First-principles data

[r²SCAN] orthorhombic intermetallic La₃YIn₂ (No. 26): d_NN(La–In) = 3.24 Å, d_NN(Y–In) = 3.26 Å, La–La nearest-neighbor distance = 3.29 Å
[r²SCAN] trigonal intermetallic Ti₅Fe₇ (No. 164): Fe–Fe nearest-neighbor distance = 2.38 Å, d_NN(Ti–Fe) = 2.48 Å
[r²SCAN+rVV10] CsTl2BiI6 (R3): d_NN(Bi–I) = 3.09 Å, d_NN(Tl–I) = 3.40 Å, d_NN(Cs–I) = 3.75 Å
[r²SCAN] orthorhombic intermetallic Ti₂Al (No. 62): d_NN(Ti–Al) = 2.77 Å
[r²SCAN] CaInF5 (C2/c): d_NN(In–F) = 2.03 Å, d_NN(Ca–F) = 2.20 Å
[r²SCAN] orthorhombic yttrium chromium sulfide YCrS₃ (No. 62): d_NN(Cr–S) = 2.41 Å, d_NN(Y–S) = 2.69 Å
[r²SCAN] HfTiNi (Cmcm): d_NN(Hf–Ni) = 2.66 Å, d_NN(Ti–Ni) = 2.70 Å
[r²SCAN] B2 VRu (Pm-3m): d_NN(V–Ru) = 2.60 Å
[r²SCAN] tetragonal intermetallic Hf₂MoAl (No. 123): d_NN(Hf–Mo) = 2.85 Å, d_NN(Hf–Al) = 2.94 Å
[r²SCAN] cubic potassium bismuth protactinium oxide K₂BiPaO₆ (No. 225): d_NN(Bi–O) = 2.11 Å, d_NN(Pa–O) = 2.15 Å, d_NN(K–O) = 3.01 Å
[r²SCAN] tetragonal ordered EuNi₂Ge₀.₅Si₁.₅ (No. 99): d_NN(Ni–Si) = 2.29 Å, d_NN(Ni–Ge) = 2.36 Å, d_NN(Eu–Ge) = 3.12 Å, d_NN(Eu–Si) = 3.12 Å
[r²SCAN] orthorhombic KSF₅ (No. 62): d_NN(S–F) = 1.60 Å, d_NN(K–F) = 2.77 Å